Computed values

Q: What does PET-OMat-S (machine-learned potential) give for V3Cr (P4/mmm, no. 123)?
A: The cell volume V (4 atoms) is 51.64 Å³.

Task: estimate the rev-vdW-DF2 result for GaSF (Amm2, no. 38).
Answer: unit cell volume 114.7 Å³ and number of atoms in the cell 6